According to SCAN, Ti$_2$VPtN (space group P4/mmm, No. 123) (-1.5% (110) biaxial strain, out-of-plane dimension fixed) has an electronic density of states near the Fermi level (within about 0.2 eV) of 0.518 states/eV per atom.
At the r²SCAN+rVV10 level, Ga$_4$SnSb$_2$Se (space group I$\bar{4}$2m, No. 121) shows a first moment of the normalized gallium partial phonon density of states of 158 cm-1, a first moment of the normalized tin partial phonon density of states of 129 cm-1, a first moment of the normalized antimony partial phonon density of states of 130 cm-1 and a first moment of the normalized selenium partial phonon density of states of 142 cm-1.
According to r²SCAN+rVV10, Na$_3$Ca$_3$AlSb$_4$ (space group P6$_3$mc, No. 186) has an E$_{hull}$ of 0.0 meV/atom, a cohesive energy (E$_{coh}$) of 3.14 eV atom⁻¹, a D$_{calc}$ of 3.58 g/cm^3 and a ΔE$_f$ with SOC of -0.874 eV atom⁻¹.
At the r2SCAN level, Zr$_2$NiIr (space group Pmn2$_1$, No. 31) (remark: metallic, and in good metals electrons carry most of the heat) shows a K/G of 4.29, a longitudinal elastic wave velocity (v$_l$) of 4.58 km s⁻¹, a speed of sound (transverse waves) of 1.93 km s⁻¹, an average sound speed v$_{avg}$ of 2.18 km s⁻¹, a Debye characteristic temperature of 250 K and a minimum phonon thermal conductivity of 0.69 W m-1 K-1.
At the r2SCAN level, Sc$_2$MnAl (space group P4/mmm, No. 123) shows a Mn quadrupolar coupling magnitude of 11.7 MHz, a highest nuclear quadrupole resonance frequency of manganese of 3.52 MHz, a principal EFG component V$_{zz}$ at the Al site of -0.54 ×10²¹ V/m², an asymmetry parameter of the electric field gradient at Al of 0.00, an Al quadrupolar coupling magnitude of 1.91 MHz and a highest nuclear quadrupole resonance frequency of aluminum of 0.572 MHz.
At the r²SCAN+rVV10 level, Sb(TeO$_3$)Cl (space group Pnma, No. 62) shows an in-plane m$_e$* of 0.95 m₀, an electron density-of-states effective mass of 2.8 m₀, an effective density of states in the conduction band at 300 K of 1.2e+20 per cm³, a spacing of the two lowest CBs of 0.00 eV, a valence-band hole effective mass of 2.1 m₀ and an in-plane hole mass of 4.0 m₀.
According to r2SCAN, K$_2$Ag$_2$PbF$_6$ (space group C2/m, No. 12) has an electron density-of-states effective mass of 1.6 m₀, an effective density of states in the conduction band at 300 K of 5.1e+19 per cm³, a spacing of the two lowest CBs of 1.67 eV, a valence-band hole effective mass of 2.9 m₀, a m$_{dh}$* of 5.7 m₀ and a VB effective density of states at 300 K of 3.4e+20 per cm³.
At the HSE06 with spin–orbit coupling level, electrons in Ba4Te2SeS (space group P2/m) shows a highest power factor normalised by the relaxation time at 300 K of 10 ×10¹⁰ W/(m K² s), a highest power factor normalised by the relaxation time at 600 K of 29 ×10¹⁰ W/(m K² s) and a highest power factor normalised by the relaxation time at 900 K of 52 ×10¹⁰ W/(m K² s).
According to r2SCAN, ZrTi2Ga5 (space group I4/mmm) has a density of states at the Fermi level of 0.43 per eV per atom.
According to r²SCAN+rVV10, CsTaS$_3$ (space group Pnma, No. 62) has a principal EFG component V$_{zz}$ at the Cs site of -2.00 ×10²¹ V/m², an asymmetry parameter of the electric field gradient at Cs of 0.80, a Cs quadrupolar coupling magnitude of 0.166 MHz, a highest nuclear quadrupole resonance frequency of cesium of 0.033 MHz, a principal EFG component V$_{zz}$ at the Ta site of 19.2 ×10²¹ V/m² and an asymmetry parameter of the electric field gradient at Ta of 0.07.
According to HSE12, CdGaAlSSe$_3$ (space group P1, No. 1) (biaxial ε$_∥$ = +1%, (001) plane) has a frequency of the lowest Γ-point optical mode (negative values denote imaginary frequencies) of 67.31 cm-1.
According to r2SCAN, ScPd14Cu (space group P4/mmm) has a principal EFG component V$_{zz}$ at the Sc site of -0.47 ×10²¹ V/m², an asymmetry parameter of the electric field gradient at Sc of 0.00, a Sc quadrupolar coupling magnitude of 2.51 MHz, a highest nuclear quadrupole resonance frequency of scandium of 0.537 MHz, a principal EFG component V$_{zz}$ at the Cu site of 0.64 ×10²¹ V/m² and an asymmetry parameter of the electric field gradient at Cu of 0.00.
According to r2SCAN, BaRh4Si4 (space group I4/m) (remark: metallic, and in good metals electrons carry most of the heat) has a K/G of 2.81, a longitudinal elastic wave velocity (v$_l$) of 5.48 km s⁻¹, a speed of sound (transverse waves) of 2.69 km s⁻¹, an average sound speed v$_{avg}$ of 3.02 km s⁻¹, a Debye characteristic temperature of 347 K and a minimum phonon thermal conductivity of 0.90 W m-1 K-1.
At the r²SCAN+rVV10 level, 1L-PbI$_2$ supported on Pb(111) shows an ideal work of separation (unrelaxed) of 0.251 J/m², a vertical separation d$_z$ at the interface of 3.62 Å, a contact work function of 3.81 eV and a vacuum-level shift ΔE$_{vac}$ upon sheet adsorption of 0.0443 eV.
At the r2SCAN level, Li$_2$SrCu$_2$N$_2$ (space group I4$_1$/amd, No. 141) shows an effective mass of conduction electrons within the a–b plane of 0.20 m₀.
At the r²SCAN+rVV10 level, P63/mmc NbSe2(0001) on P-3m1 Ta2C(0001) shows a work of separation per unit area of 2.52 J/m², a shortest distance across the interface of 2.56 Å and a contact potential difference Φ(NbSe$_2$) − Φ(Ta$_2$C) of 0.774 eV.
At the r²SCAN+rVV10 level, C$_{10}$H$_{20}$N$_6$NiO$_8$S$_2$ (space group P$\bar{1}$, No. 2) shows an effective mass of holes in a direction inclined at 7° to [101] of 4.7 m₀ and a hole effective mass m$_h$* at 21° from [100] of 48 m₀.
At the r2SCAN level, Ba$_8$Pd$_3$Au$_2$ (space group Cmmm, No. 65) shows a formation energy per atom of -0.5 eV atom⁻¹.
According to PBEsol+D3, Li4In2Al2Se3S5 (space group P1) (+1% biaxial strain in the (100) plane) has a theoretical minimum direct band gap of 2.524 eV.
According to r2SCAN, a (10$\bar{1}$)-oriented surface of Gd$_2$GeO$_5$ (space group P2$_1$/c, No. 14) (O-terminated, with O and O beneath) has a surface energy of 0.8 J/m².
At the r2SCAN level, Ca2Ga2GeO7 (space group P21) shows a slope of E$_g$ versus pressure of 32.8 meV/GPa, a theoretical slope of E$_g$ versus the natural logarithm of volume of -3.08 eV, a theoretical V(∂E$_g$^dir/∂V) of -2.40 eV and an inverse volume compressibility of 93.9 GPa.
At the r2SCAN level, Ca2La3Sb3O14 (space group R-3m) shows a 11 component of the elastic stiffness tensor in Voigt notation of 275 GPa, a 12 component of the elastic stiffness tensor in Voigt notation of 98.6 GPa, a 13 component of the elastic stiffness tensor in Voigt notation of 99.4 GPa, a 33 component of the elastic stiffness tensor in Voigt notation of 239 GPa, a 44 component of the elastic stiffness tensor in Voigt notation of 87.3 GPa and a 14 component of the elastic stiffness tensor in Voigt notation of 13.3 GPa.
At the r2SCAN level, Ba$_3$In$_4$Al$_2$ (space group C2/m, No. 12) shows a worst-axis resistivity scaling figure of merit ρ$_0$ × λ of 73.0 ×10⁻¹⁶ Ω m².
According to HSE06 with spin–orbit coupling, holes in YAlO3 (space group R-3c) has a highest power factor normalised by the relaxation time at 300 K of 19 ×10¹⁰ W/(m K² s), a highest power factor normalised by the relaxation time at 600 K of 48 ×10¹⁰ W/(m K² s) and a highest power factor normalised by the relaxation time at 900 K of 67 ×10¹⁰ W/(m K² s).